Task: estimate the r2SCAN+U result for Br12 Ce7 Ir1 [R$\bar{3}$, rhombohedral].
Answer: energy above hull 6 meV/atom, states at Fermi level 0.51 per eV per atom, unenhanced Sommerfeld coefficient 24.2 mJ/(mol K²) and density 4.75 g/cm³

Task: estimate the r²SCAN result for CaLaPdPt [F-43m].
Answer: energy above hull 45 meV/atom, cohesive energy 4.88 eV/atom, states at Fermi level 0.53 per eV per atom, unenhanced Sommerfeld coefficient 5.00 mJ/(mol K²), density 8.71 g/cm³ and formation energy with spin-orbit coupling -0.900 eV/atom

Q: What does r²SCAN give for Cu1 Ir2 [P$\bar{3}$m1, trigonal]?
A: The energy above hull is 63 meV/atom, the cohesive energy is 5.98 eV/atom, the states at Fermi level is 0.69 per eV per atom, the unenhanced Sommerfeld coefficient is 4.89 mJ/(mol K²), the density is 18.38 g/cm³ and the formation energy with spin-orbit coupling is 0.055 eV/atom.

Task: estimate the r²SCAN result for Co1 Zn3 [P6$_3$/mmc, hexagonal].
Answer: energy above hull 58 meV/atom, cohesive energy 2.29 eV/atom, states at Fermi level 0.40 per eV per atom, unenhanced Sommerfeld coefficient 3.76 mJ/(mol K²) and density 8.27 g/cm³